First-principles data

With r²SCAN+rVV10, we obtain for Mn<sub>2</sub>Te<sub>2</sub>Se in R-3m, #166 a magnetisation of 0.77 T and a spin polarisation at Fermi level of 99 %. Calculations on Zr9Co7In14 in Fm-3m with DFT-r2SCAN yield a magnetisation of 0.053 T and a spin polarisation at Fermi level of 13 %. Calculations on MnHgF<sub>2</sub> in R-3m, #166 with r²SCAN+U+rVV10 yield a magnetisation of 0.76 T. With r²SCAN+rVV10, we obtain for BaScSb in P4/nmm a magnetisation of 0.23 T and a spin polarisation at Fermi level of 64 %. Calculations on ScVFe4 in F-43m with DFT-r2SCAN yield a magnetisation of 0.87 T and a spin polarisation at Fermi level of -41 %. With DFT-r2SCAN, we obtain for OsScLi<sub>2</sub>O<sub>6</sub> in P2<sub>1</sub>/c, #14 a magnetisation of 0.11 T and a spin polarisation at Fermi level of 79 %. With DFT-r2SCAN, we obtain for AgCaSr<sub>3</sub> in Cm, #8 a magnetisation of 0.013 T and a spin polarisation at Fermi level of 1 %. Calculations on PuNp<sub>2</sub>Rb<sub>3</sub>Se<sub>6</sub> in C2/m, #12 with r²SCAN+rVV10 yield a magnetisation of 0.40 T. With r²SCAN+rVV10, we obtain for VAg<sub>3</sub>KTe<sub>4</sub> in R3m, #160 a magnetisation of 0.042 T and a spin polarisation at Fermi level of 100 %. Calculations on InRhHfMg in P4mm, #99 with DFT-r2SCAN yield a magnetisation of 0.028 T and a spin polarisation at Fermi level of -14 %. With r²SCAN+U, we obtain for Cr<sub>4</sub>Gd<sub>3</sub>LaO<sub>12</sub> in Pm, #6 a magnetisation of 0.36 T. Calculations on RuGd<sub>3</sub>O<sub>7</sub> in Cmc2<sub>1</sub>, #36 with DFT-r2SCAN yield a magnetisation of 0.56 T.